formula	space group	system	method	result	experimental value
Ca2NiPtO6	P21/c	-	r²SCAN+U	S<sub>vib</sub>(50 K) 11 J/(mol K); S<sub>vib</sub>(100 K) 48 J/(mol K); S<sub>vib</sub>(200 K) 133 J/(mol K); S<sub>vib</sub>(298 K) 206 J/(mol K); S<sub>vib</sub>(600 K) 360 J/(mol K); S<sub>vib</sub>(1000 K) 483 J/(mol K)	-
hexagonal AlNi<sub>4</sub>Si<sub>3</sub>	P-6m2, hexagonal	-	r²SCAN, harmonic	upper-to-lower edge frequency ratio of the lowest phonon band gap (r2SCAN, 1 if no gap) 1.17; zero-point energy E<sub>ZP</sub> from r2SCAN phonons 45.7 meV/atom; lattice vibrational entropy (r2SCAN, T = 298 K) 196.8 J/(mol K)	-
orthorhombic Ba<sub>2</sub>HLuO<sub>5</sub>Zr	Pmma, orthorhombic	-	r²SCAN, harmonic, at constant volume	harmonic phonon specific heat C<sub>ph</sub> at 298 K using the r2SCAN functional 200 J/(mol K)	-
Pt7Pd	Fm-3m	at 6 GPa	PBEsol+DMFT	electronic heat capacity coefficient 31.760 mJ/(mol K²)	-
monoclinic Ca<sub>2</sub>CoNi<sub>3</sub>	C2/m, monoclinic	-	PBEsol+DMFT	electronic heat capacity coefficient 22.122 mJ/(mol K²)	-
tetragonal O<sub>4</sub>VY	I4<sub>1</sub>/amd, tetragonal	element: O	r²SCAN, harmonic, at constant volume	harmonic phonon specific heat C<sub>ph</sub> at 298 K using the r2SCAN functional 110.4 J/(mol K)	heat capacity 104 J/(mol K) (single crystal, 300 K)
rhombohedral Fe<sub>8</sub>GeTi<sub>3</sub>	R3m, rhombohedral	-	r2SCAN meta-GGA	energy above the convex hull 91 meV/atom; cohesive energy 4.76 eV atom⁻¹; D(E<sub>F</sub>) 0.54 per eV per atom; unenhanced Sommerfeld coefficient γ 15.4 mJ/(mol K²); D<sub>calc</sub> 6.97 g/cm3	-
orthorhombic As<sub>3</sub>In<sub>4</sub>P	Pmm2, orthorhombic	-	r²SCAN+rVV10	S<sub>vib</sub>(50 K) 46.4 J/(mol K); S<sub>vib</sub>(100 K) 114.4 J/(mol K); S<sub>vib</sub>(200 K) 220.8 J/(mol K); S<sub>vib</sub>(298 K) 293.6 J/(mol K); S<sub>vib</sub>(600 K) 428.0 J/(mol K); S<sub>vib</sub>(1000 K) 529.6 J/(mol K)	-